Computed values

| Compound | Symmetry | Method | Result |
|---|---|---|---|
| TlDyS$_{2}$ (thallium dysprosium sulfide) | R$\bar{3}$m, rhombohedral | r²SCAN + spin-orbit coupling | intrinsic conductivity per unit relaxation time (σ/τ) at T = 900 K 0.00031 ×10¹⁸ per Ω m s |
| GeAs$_{2}$Se$_{4}$ | R$\bar{3}$m, rhombohedral | HSE06 + spin-orbit coupling | intrinsic conductivity per unit relaxation time (σ/τ) at T = 600 K 0.0074 ×10¹⁸ per Ω m s; intrinsic conductivity per unit relaxation time (σ/τ) at T = 900 K 0.17 ×10¹⁸ per Ω m s |